Simulation summary

We ran r2SCAN meta-GGA on ZnCdS2 (space group Pmc21) and found that its volume of the conventional unit cell (8 atoms) is 178.6 Å³. When Cl₂STe₇ (space group No. 8) is calculated with r2SCAN+D4, the volume of the conventional unit cell (Z = 2) is 728.6 Å³. When Cl₂Pd (space group No. 136) is calculated with DFT-LDA, the volume of the conventional unit cell is 118.6 Å³ and the number of atoms in the cell is 6. We ran r2SCAN meta-GGA on Ca3Mn2O7 (space group Cmc21) and found that its volume of the conventional unit cell is 528.5 Å³ and its number of atoms in the cell is 48. When Cd₆HfO₈ (space group No. 225) is calculated with OFR2, the volume of the conventional unit cell (Z = 4) is 825.4 Å³ and the volume per atom is 13.76 Å³. We ran r2SCAN+rVV10 on AgCuSc2O4 (space group R-3m) and found that its volume of the conventional unit cell (hexagonal axes, 24 atoms) is 314.9 Å³ and its volume per atom is 13.12 Å³. When YInAl2N4 (space group P2/m) is calculated with DFT (PBEsol), the volume of the conventional unit cell is 86.60 Å³ and the number of atoms in the cell is 8. We ran DFT (PBEsol) on D022 Al₃Nb and found that its volume of the conventional unit cell is 125.5 Å³, its number of formula units Z is 2 and its volume per atom is 15.69 Å³.